Computed values

DFT-r2SCAN run on crystalline Ru3Tc on amorphous HfO2 with 2 O/nm² between them (remark: a learned potential made the glass; this method failed its lab check) finished: EWF = 4.437 eV
DFT-r2SCAN run on film of Pt3Mn on amorphous SiO2 (remark: a learned potential made the glass) finished: EWF = 4.964 eV, electrode work function (WF) after interface cleavage = 5.163 eV, work per unit area to separate the interface without relaxation = 0.613 J m⁻²
DFT-r2SCAN run on OsZr on amorphous Al2O3 (remark: a learned potential made the glass; this method failed a lab check: effective work function on HfO₂) finished: EWF = 3.587 eV
DFT-r2SCAN run on film of crystalline Ti3Mo on amorphous HfO2, interfacial oxygen 4.5 nm⁻² (remark: a learned potential made the glass; this method failed its lab check) finished: EWF = 3.634 eV